DFT results

formula & space group & method & r2SCAN Ziman electron-phonon resistivity at 77 K, SOC-corrected where applicable [μΩ-cm] \\
\hline
Ta3Mo & Cmmm & the Boltzmann equation for a metal (r²SCAN, scaled by Ziman's formula, with PBEsol's spin-orbit correction) & 2.45 \\
LiMg$_{3}$Hg & No. 63 & the Boltzmann equation for a metal (r²SCAN, scaled by Ziman's formula, with PBEsol's spin-orbit correction) & 1.28 \\